Simulation summary

Crystal; Symmetry; Case; Theory; Adsorption energy of whole H2 in r2SCAN [eV]
CaNd₂Te₄; I4̄2d; (100) face; r2SCAN meta-GGA; -0.13